DFT results

r2SCAN meta-GGA run on orthorhombic GaHf₂C [No. 63] finished: unit cell volume = 258.4 Å³, number of atoms in the cell = 16, volume per atom = 16.15 Å³
DFT (PBE) run on rhombohedral In₂NAs [No. 160] finished: cell volume V (hexagonal axes, Z = 3) = 267.5 Å³, volume per atom = 22.29 Å³
HSE06 hybrid DFT run on tetragonal MoMgSr₂O₆ finished: unit-cell volume = 244.6 Å³, number of formula units Z = 2, volume per atom = 12.23 Å³
AM05 run on Cu3VSe3S [R3m] finished: volume of the unit cell (hexagonal axes) = 497.8 Å³, number of atoms in the cell = 24
r2SCAN meta-GGA run on cubic ordered CsBa₀.₂₅Ca₀.₇₅F₃ [No. 229] finished: conventional cell volume = 806.4 Å³, number of atoms in the cell = 40
HSE06 hybrid DFT run on RhAg [P-3m1] finished: volume of the unit cell = 61.89 Å³, number of atoms in the cell = 4
PBEsol+U run on orthorhombic SnVO₄ [No. 65] finished: cell volume = 132.6 Å³, number of formula units Z = 2, volume per atom = 11.05 Å³
r2SCAN meta-GGA run on K2WO4 [C2/m] finished: conventional cell volume (Z = 4) = 511.3 Å³
r2SCAN+D3(BJ) run on monoclinic Ca₄S₃OCl₄ [No. 5] finished: volume of the conventional unit cell = 534.7 Å³, number of atoms in the cell = 24
DFT (PBEsol) run on tetragonal Pt₄VGe₃ [No. 139] finished: unit cell volume (Z = 2) = 243.7 Å³, volume per atom = 15.23 Å³
r2SCAN meta-GGA run on orthorhombic PtPd₂B [No. 59] finished: unit-cell volume (8 atoms) = 106.2 Å³
r2SCAN meta-GGA run on tetragonal Sc₂YMgO [No. 123] finished: conventional cell volume (Z = 1) = 97.63 Å³
DFT (PBE) run on trigonal AgCl₃ [No. 164] finished: volume of the unit cell (Z = 2) = 273.9 Å³
DFT (PBEsol) run on tetragonal Ga₂Ni₁₂MoV [No. 139] finished: cell volume V (Z = 2) = 353.3 Å³, volume per atom = 11.04 Å³
MACE-MPA-0 (machine-learned potential) run on monoclinic Mn₂K₂STeSe [No. 8] finished: volume of the conventional unit cell = 420.4 Å³, number of atoms in the cell = 14, volume per atom = 30.03 Å³
DFT (PBEsol) run on Mg2Cd4TeSSe4 [C2/m] finished: volume of the conventional unit cell (Z = 2) = 529.9 Å³, volume per atom = 22.08 Å³